DFT results

- CuSbSe2 (copper antimony diselenide) in R3m, #160: r2SCAN+rVV10 ΔHf -0.12 eV per atom; vs observed: CuSbSe2 (Pnma): formation enthalpy -98.5 kJ/mol (298 K, EMF)
- TaVO5 in P4/n, #85: DFT (r2SCAN) electron density-of-states effective mass 1.8 m₀, Nc at 300 K 6e+19 per cm³, energy distance from the lowest conduction band to the next 1.01 eV, hole effective mass mp* 1.9 m₀, hole density-of-states effective mass 8.6 m₀, effective density of states for holes at T = 300 K 6.3e+20 per cm³